Compound; Functional; Remark; Result; expt.
film of Pnma BaCO₃(101) on Cmc2₁ Ge₂ON₂(110); r²SCAN+rVV10 with HSE06 band edges; -; "valence band offset Ev(BaCO₃) − Ev(Ge₂ON₂) -0.15 eV; conduction band offset Ec(BaCO₃) − Ec(Ge₂ON₂) 1.66 eV"; -
film of R3̄m RbPrSe₂(101̄4) on R3̄m B₆As(101̄1); r²SCAN+rVV10 with HSE06 band edges; 4f levels left out; "valence band offset Ev(RbPrSe₂) − Ev(B₆As) 0.11 eV; conduction band offset Ec(RbPrSe₂) − Ec(B₆As) -0.76 eV"; -
film of F4̄3m InP(110) on Fm3̄m SrF₂(110); r²SCAN+rVV10 with HSE06 band edges; -; "valence band offset Ev(InP) − Ev(SrF₂) 5.04 eV; conduction band offset Ec(InP) − Ec(SrF₂) -2.65 eV"; the interface of SrF2 with InP: valence band offset = 6.4 eV (in size, (001) face, photoemission), conduction band offset = 3.46 eV (in size, (001) face, photoemission)
film of P2₁/c TlAsS₂(001) on Fm3̄m MgO(100); r²SCAN+rVV10 with HSE06 band edges; -; "valence band offset Ev(TlAsS₂) − Ev(MgO) 1.05 eV; conduction band offset Ec(TlAsS₂) − Ec(MgO) -3.49 eV"; -
C2/m Lu2Si2O7(010) on Pnma SnSe(100); r²SCAN+rVV10 with HSE06 band edges; -; "valence band offset Ev(Lu₂Si₂O₇) − Ev(SnSe) -3.14 eV; conduction band offset Ec(Lu₂Si₂O₇) − Ec(SnSe) 2.60 eV"; -
film of F4̄3m ZnTe(111)A on Immm CsO(010), lattice match 2; r²SCAN+rVV10 with HSE06 band edges; -; "valence band offset Ev(ZnTe) − Ev(CsO) 0.605 eV; conduction band offset Ec(ZnTe) − Ec(CsO) -0.589 eV"; -
C2/c Nb2O5(100) on I4/mmm RbAgO(110), fit 2; r²SCAN+rVV10 with HSE06 band edges; -; "valence band offset Ev(Nb₂O₅) − Ev(RbAgO) -0.302 eV; conduction band offset Ec(Nb₂O₅) − Ec(RbAgO) 0.924 eV"; -
film of I4̄2d ZnSnAs₂(100) on P4̄m2 AlInP₂(001) [zincblende (100)], lattice match 4; r²SCAN+rVV10 with dielectric-dependent hybrid r²SCAN band edges; not checked against measurements; "valence band offset Ev(ZnSnAs₂) − Ev(AlInP₂) 0.88 eV; conduction band offset Ec(ZnSnAs₂) − Ec(AlInP₂) -0.86 eV"; -
P63mc AlN(10-10) on R-3m CuGaO2(11-20); r²SCAN+rVV10 with HSE06 band edges; -; "valence band offset Ev(AlN) − Ev(CuGaO₂) -0.32 eV; conduction band offset Ec(AlN) − Ec(CuGaO₂) 2.89 eV"; -
film of I4/mmm Ba₂SnO₄(001) on P4/nmm Bi₂OS₂(001), lattice match 2; r²SCAN+rVV10 with HSE06 band edges; -; "valence band offset Ev(Ba₂SnO₄) − Ev(Bi₂OS₂) 0.289 eV; conduction band offset Ec(Ba₂SnO₄) − Ec(Bi₂OS₂) 3.77 eV"; -
film of Fm3̄m CaSe(100) on P3̄m1 Ag₂BaS₂(101̄1); r²SCAN+rVV10 with HSE06 band edges; -; "valence band offset Ev(CaSe) − Ev(Ag₂BaS₂) 0.139 eV; conduction band offset Ec(CaSe) − Ec(Ag₂BaS₂) 0.999 eV"; -
film of P6₃/mmc LiO(0001) on P6₃/mmc WS₂(0001); r²SCAN+rVV10 with HSE06 band edges; -; "valence band offset Ev(LiO) − Ev(WS₂) 0.177 eV; conduction band offset Ec(LiO) − Ec(WS₂) 3.04 eV"; -
film of I4̄ ZnAl₂Se₄(100) on Fdd2 TiP₂S₆(100); r²SCAN+rVV10 with HSE06 band edges; -; "valence band offset Ev(ZnAl₂Se₄) − Ev(TiP₂S₆) 0.13 eV; conduction band offset Ec(ZnAl₂Se₄) − Ec(TiP₂S₆) 1.03 eV"; -
P-4m2 Ga2AsP(112) [zincblende (110)] on I-42d ZnGeP2(110), fit 3; r²SCAN+rVV10 with HSE06 band edges; not checked against measurements; "valence band offset Ev(Ga₂AsP) − Ev(ZnGeP₂) 0.24 eV; conduction band offset Ec(Ga₂AsP) − Ec(ZnGeP₂) 0.14 eV"; -
film of Ibam SiS₂(100) on R3̄ ZnSnF₆(011̄2); r²SCAN+rVV10 with HSE06 band edges; -; "valence band offset Ev(SiS₂) − Ev(ZnSnF₆) 4.44 eV; conduction band offset Ec(SiS₂) − Ec(ZnSnF₆) 1.99 eV"; -
film of Fm3̄m SrS(100) on P4̄m2 InGaAs₂(100) [zincblende (110)]; r²SCAN+rVV10 with HSE06 band edges; -; "valence band offset Ev(SrS) − Ev(InGaAs₂) -1.11 eV; conduction band offset Ec(SrS) − Ec(InGaAs₂) 1.74 eV"; -